DFT results

DFT-r2SCAN run on trigonal DyCu2InO4 [P-3m1] finished: in-plane (ab) electron effective mass = 0.42 m₀, electron mass parallel to the c-axis = 1.3 m₀
DD-RSH-CAM run on chromatite (calcium chromate), manganese substitutional on calcium finished: donor level (+/0) above Ev = 2.23 eV, donor level (+/0) below Ec = 3.33 eV
DFT-r2SCAN run on YPt3Zn2 [P6/mmm] finished: mean Y Bader volume = 16.0 Å3, mean Pt Bader volume = 21.4 Å3, mean Zn Bader volume = 11.8 Å3
DFT-r2SCAN run on monoclinic BiGaO3 [Cm] finished: Ga–O nearest-neighbor distance = 1.82 Å, Bi–O nearest-neighbor distance = 2.22 Å
DFT-r2SCAN run on tetragonal Cs2CaH4 [I4/mmm], at 300 kelvin finished: median vg (heat carriers, highest-κ direction) = 1.6 km/s, median relaxation time of heat-carrying phonons along the highest-κ direction = 20 ps
r²SCAN+rVV10 shifted to the HSE06 gap run on Sr4P2BrCl [P2/m] finished: refractive index at 589 nm normal to the ab plane = 2.45, refractive index for 589 nm light polarised parallel to the a-axis = 2.56, refractive index at 589 nm for light polarized along b = 2.56
DFT-r2SCAN run on tetragonal TaPt3Zn2 [P4/mmm] finished: free-carrier plasma energy without interband screening = 5.94 eV, minimum Drude plasma frequency over polarization directions = 5.82 eV, ħω of the lowest plasmon = 19.09 eV, plasmonic FOM (−Re ε/Im ε) at 633 nm = 0.25, total solar absorptance of an opaque surface = 37 %, fraction of daylight transmitted by a 10-nm-thick film = 22 %
r²SCAN+rVV10 run on LiSr2PuSe4 [P2/m] finished: magnitude of ms(Pu) with SOC = 4.63 Bohr magnetons